First-principles data

Sr7In3N2 in Cmmm, no. 65 by r2SCAN meta-GGA => volume of the conventional unit cell 719.0 Å³, number of formula units Z 2, volume per atom 29.96 Å³